Simulation summary

r2SCAN+rVV10 predicts that monoclinic KTlHgCl4 in P21/m, No. 11 has an average Bader volume of K of 21.2 Å³, an average Bader volume of Tl of 30.8 Å³, an average Bader volume of Hg of 23.4 Å³ and an average Bader volume of Cl of 33.1 Å³. DFT-r2SCAN gives orthorhombic Ho2FeC4 in Ibam, No. 72 an average Bader volume of Ho of 14.2 Å³, an average Bader volume of Fe of 11.2 Å³ and an average Bader volume of C of 12.1 Å³. DFT-r2SCAN predicts that rhombohedral YPd4In2Ga in R-3m, No. 166 has an average Bader volume of Y of 14.3 Å³, an average Bader volume of Pd of 19.8 Å³, an average Bader volume of In of 17.8 Å³ and an average Bader volume of Ga of 13.4 Å³. r2SCAN+rVV10 gives orthorhombic PdTe2 in Pnma, No. 62 an average Bader volume of Pd of 18.6 Å³ and an average Bader volume of Te of 28.0 Å³. DFT-r2SCAN gives orthorhombic Ti2PtCu3 in Fddd, No. 70 an average Bader volume of Ti of 9.9 Å³, an average Bader volume of Pt of 21.8 Å³ and an average Bader volume of Cu of 13.6 Å³. DFT-r2SCAN predicts that YMgRh4Sb2 in R-3m has an average Bader volume of Y of 14.9 Å³, an average Bader volume of Mg of 4.9 Å³, an average Bader volume of Rh of 20.1 Å³ and an average Bader volume of Sb of 19.7 Å³. r2SCAN+U gives monoclinic BaMgCoF7 in P21/c, No. 14 an average Bader volume of Ba of 23.2 Å³, an average Bader volume of Mg of 4.5 Å³, an average Bader volume of Co of 7.2 Å³ and an average Bader volume of F of 13.4 Å³. r2SCAN+rVV10 gives triclinic C3H10N10O in P-1, No. 2 an average Bader volume of C of 6.2 Å³, an average Bader volume of H of 3.7 Å³, an average Bader volume of O of 14.3 Å³ and an average Bader volume of N of 13.3 Å³. DFT-r2SCAN predicts that NbV4Ir5 in P4/mmm has an average Bader volume of Nb of 12.8 Å³, an average Bader volume of V of 9.0 Å³ and an average Bader volume of Ir of 18.5 Å³. DFT-r2SCAN gives orthorhombic Na4Ag2SbP in Amm2, No. 38 an average Bader volume of Na of 10.6 Å³, an average Bader volume of Ag of 29.5 Å³, an average Bader volume of Sb of 50.0 Å³ and an average Bader volume of P of 39.6 Å³. DFT-r2SCAN predicts that hexagonal Mg3Rh2CuIn3 in P-62m, No. 189 has an average Bader volume of Mg of 6.1 Å³, an average Bader volume of Rh of 27.4 Å³, an average Bader volume of Cu of 18.0 Å³ and an average Bader volume of In of 22.9 Å³. DFT-r2SCAN gives V2Mo3Cr4 in P-3m1 an average Bader volume of V of 10.9 Å³, an average Bader volume of Mo of 16.9 Å³ and an average Bader volume of Cr of 12.5 Å³. DFT-r2SCAN predicts that CsLa(CO3)2 in C2/c has an average Bader volume of Cs of 34.3 Å³, an average Bader volume of La of 18.7 Å³, an average Bader volume of C of 3.2 Å³ and an average Bader volume of O of 16.4 Å³. DFT-r2SCAN gives Th in Im-3m an average Bader volume of Th of 32.5 Å³. r2SCAN+U predicts that monoclinic K3ZnFe2F9 in C2, No. 5 has an average Bader volume of K of 18.1 Å³, an average Bader volume of Zn of 8.3 Å³, an average Bader volume of Fe of 9.2 Å³ and an average Bader volume of F of 13.9 Å³. r2SCAN+U predicts that delafossite CuCoO2 in R-3m has an average Bader volume of Cu of 13.0 Å³, an average Bader volume of Co of 7.1 Å³ and an average Bader volume of O of 9.6 Å³.